DFT results

NbTiLaO6 [P-31c] by HSE06 => computed minimum direct band gap 5.12 eV, computed band gap including spin-orbit coupling 5.04 eV
ordered In0.75Al0.25P0.75As0.25 [Pmm2] by HSE06 => computed bandgap energy 1.6 eV
PdLa6Se5 [C2/m] by r2SCAN+rVV10 => visible transmittance T_vis at a film thickness of 10 nm 69 %, width of the hyperbolic frequency range 0.00 eV, average interband ε₂ between 800 and 2500 nm 30
In2Ag9Mg [P4/mmm] by r²SCAN => interband contribution to ε_2 at 0.5 eV 97, interband contribution to ε_2 at 0.75 eV 33, interband contribution to ε_2 at 1 eV 14, interband contribution to ε_2 at 1.25 eV 9.9, interband contribution to ε_2 at 1.5 eV 8.9, interband contribution to ε_2 at 2 eV 4.9
ordered Cs0.5Rb0.5Au [Amm2] by r²SCAN => effective mass of holes in the c direction 0.28 m₀, hole effective mass along [100] 0.47 m₀, effective mass of holes in the b direction 0.48 m₀
Ba2WMoO8 [I-4], at 300 K by r²SCAN => cubic anharmonic force as a percentage of the harmonic force at classical thermal displacements 14, percentage contribution of four-phonon processes to the scattering of heat-carrying phonons 10, coherence contribution to lattice thermal conductivity in percent 10
TcO3F [P21/c], evaluated at temperature T = 300 K by r2SCAN+rVV10 => κ-weighted median phonon speed 1.9 km/s, median lifetime of the phonons responsible for heat conduction 5.3 ps
Tc4ScGe2 [P42/mnm] by r²SCAN => ΔE_f -0.4 eV/atom
CdZnO2 [Pna21], Pr on Cd's site by HSE06 (remark: 4f levels left out) => (+1/0) CTL above the VBM 1.58 eV, donor ionization energy (+1/0) 0.02 eV
Lu2Sc2InN5 [C2] by HSE06 => mean Lu–neighbor distance (6 nearest neighbors) 2.340 Å
GeSb2Se7 [R-3m] by r2SCAN+rVV10 => cell volume per atom 24 Å³ per atom
HfGaScO5 [Cmc21] by r²SCAN => ΔE_f -3.2 eV/atom
CH4As2Te [P21/c] by HSE06+D3(BJ) => conduction-band effective mass 0.87 m₀
HfTh2Sr3P6 [C2/m] by r2SCAN+rVV10 shifted to the HSE06 gap => refractive index along c* at a wavelength of 589 nm 3.19, index of refraction along b at a wavelength of 589 nm 3.75, refractive index for 589 nm light polarised parallel to the a-axis 3.76
AlCd3Pt4 [I4/mmm], in the unit cell of Pt4Zn3Al by HSE06 => elastic constant C33 412.9 GPa, elastic constant C44 138.9 GPa, Hill-averaged Poisson ratio 0.354, longitudinal wave speed c_L in a polycrystal 5.262 km/s, v_t (polycrystal) 2.500 km/s, Debye temperature from elastic constants 345.3 K
B6S [Pbcm] by HSE06 => computed minimum direct band gap 3.77 eV